Calculations on intermetallic MgCoGa$_4$ (space group Pmma, #51) (spin-orbit: if heavy) with phonons alone in r²SCAN, at 300 K yield a phonon-limited electrical resistivity at room temperature (r2SCAN, including any spin-orbit correction) of 18.56 uOhm cm and a r2SCAN electron mean free path at room temperature, including any spin-orbit correction of 12.8 nm.